Computed values

Q: What does rigid-ion Morse (force field) give for Sr$_2$CoO$_3$ (Immm) (remark: doubtful: it relaxed to a cell whose proportions differ from the given one's by over 8%)?
A: The unit cell volume is 181.4 Å³ and the number of formula units Z is 2.

Task: estimate the MACE-MPA-0 (machine-learned potential) result for lead(IV) sulfide (Fd$\bar{3}$m).
Answer: unit cell volume (48 atoms) 1283 Å³ and volume per atom 26.73 Å³

Task: estimate the PET-OMAD-S (machine-learned potential) result for Sn$_2$SiSeS$_3$ (Cm).
Answer: unit cell volume 367.3 Å³ and number of atoms in the cell 14

Q: What does r2SCAN meta-GGA give for Cs$_6$Ba$_2$CaI$_{12}$ (R$\bar{3}$)?
A: The unit cell volume (hexagonal axes) is 3281 Å³ and the number of formula units Z is 3.

Task: estimate the DFT (PBE) result for ZrTi$_3$O$_8$ (Cmmm).
Answer: unit cell volume 269.9 Å³ and number of formula units Z 2

Task: estimate the r2SCAN meta-GGA result for Mn11Pb2As6 (P-3m1).
Answer: unit cell volume 364.2 Å³ and number of formula units Z 1

Task: estimate the r2SCAN meta-GGA result for Ti2Mo2SnC3 (P63/mmc).
Answer: unit cell volume (16 atoms) 196.5 Å³

Task: estimate the SevenNet-l3i5 (machine-learned potential) result for FeRhSi (P-62m).
Answer: unit cell volume 122.2 Å³ and number of atoms in the cell 9

Task: estimate the r2SCAN meta-GGA result for AsSeS (C2/m).
Answer: unit cell volume (Z = 4) 284.5 Å³

Q: What does r2SCAN+rVV10 give for K$_2$MgFeF$_6$ (C2/m)?
A: The unit cell volume (20 atoms) is 263.3 Å³.

Q: What does MACE-MPA-0 (machine-learned potential) give for BaSr (Pm$\bar{3}$m)?
A: The unit cell volume is 116.7 Å³ and the number of formula units Z is 1.

Q: What does HSE06 hybrid DFT give for NbRh$_4$Al$_5$ (P4/mmm)?
A: The unit cell volume (10 atoms) is 137.6 Å³ and the volume per atom is 13.76 Å³.

Q: What does r2SCAN meta-GGA give for ZrAuGa (F-43m)?
A: The unit cell volume (Z = 4) is 245.9 Å³ and the volume per atom is 20.49 Å³.

Task: estimate the DFT (PBEsol) result for PbGe$_4$S$_5$ (I4/mmm).
Answer: unit cell volume 415.3 Å³, number of atoms in the cell 20 and volume per atom 20.77 Å³

Q: What does r2SCAN+rVV10 give for In$_3$AsS$_6$ (C2/m)?
A: The unit cell volume (Z = 4) is 884.8 Å³ and the volume per atom is 22.12 Å³.

Task: estimate the DFT (PBEsol) result for SrCa$_3$Sb$_4$N$_4$ (Cm).
Answer: unit cell volume 502.0 Å³, number of formula units Z 2 and volume per atom 20.92 Å³